| formula | space group | functional | result |
|---|---|---|---|
| ZrS2 (0001) with a PbF2 (111) overlayer | - | r²SCAN+rVV10 | work of separation 0.27 J/m²; shortest distance across 3.16 Å; interface dipole 0.25 eV |
| monoclinic NiTeSe2 | P21, no. 4 | hybrid DFT (HSE06) | calculated least direct gap 1.61 eV; calculated band gap with spin-orbit coupling 1.27 eV; calculated least direct gap with spin-orbit coupling 1.51 eV |
| orthorhombic K4BaV2S8 | Ibam, no. 72 | r²SCAN+rVV10 | bulk over shear modulus 1.95; longitudinal sound speed 3.99 km/s; transverse sound speed 2.20 km/s; mean sound speed 2.45 km/s; Debye temperature 244 K; minimum lattice thermal conductivity 0.52 W/(m K) |
| monoclinic NaH2I | P21/m, no. 11 | SevenNet-0+D3(BJ) (machine-learned potential) | volume 22.9 Å³ per atom |